DFT results

Formula & Space group & Functional & Remark & Total spin moment [μB per formula unit] \\
\hline
FePt2Ga & P4/mmm & r2SCAN & other calculations of this phase find no net moment & 3.40 \\
Ca7Cu17O24 & Pmm2 & r²SCAN+U & - & 0.00 \\
FeWN$_2$ & P6$_3$/mmc & r2SCAN & - & 0.00 \\
Cs$_3$ZnCl$_5$ & P222$_1$ & r²SCAN+rVV10 & - & 0.00 \\
RbIn3 & P4/nmm & r²SCAN+rVV10 & - & 0.00 \\
FeAlF$_5$ & Immm & vdW-DF2 & other calculations of this phase find no net moment & 4.00 \\
Na$_2$BaGe$_4$ & P1 & r2SCAN & - & 0.00 \\
Ir$_4$Mn & C2/m & PBEsol & - & 0.00 \\
Bi$_2$Sn$_2$Sb$_2$Te$_2$Se$_3$ & R$\bar{3}$m & PBE & - & 0.00 \\
Ni$_3$Zn & Pm$\bar{3}$m & LDA (VWN) & - & 1.11 \\
CaCo$_2$B$_6$ & Immm & r2SCAN & - & 0.00 \\
La$_4$Bi$_3$ & I4/mmm & r²SCAN+rVV10 & the magnetic order is undecided & 0.20 \\
TaCo$_3$ & I4/mmm & LDA (VWN) & - & 2.04 \\
VMn$_2$Pd$_5$ & Pbam & r2SCAN & - & 6.45 \\
TbPtIn & P$\bar{6}$2m & PBE & 4f moments left out & 0.00 \\
InAlSb2 & P-4m2 & HSE06+D3 & - & 0.00 \\
Sc$_4$Si$_3$ & I$\bar{4}$3m & r2SCAN & - & 0.00 \\
Mg$_7$Al$_2$O$_{10}$ & C2/m & r²SCANh & - & 0.00 \\
Ag$_{3}$HgO$_{4}$P & P2, No. 3 & HSEsol & - & 0.00 \\
Be$_5$Ge$_3$Si$_2$N$_{10}$ & Cm & PBE & - & 0.00 \\
SrPd4Si2 & P42/mnm & r2SCAN & - & 0.00 \\
MnNi & P4/mmm & vdW-DF2 & in its own antiferromagnetic order & 0.00 \\
Mg3Nb6O11 & P-3m1 & HSE06 & - & 0.00 \\
Sc6PdCu2 & Immm & r2SCAN & - & 0.76 \\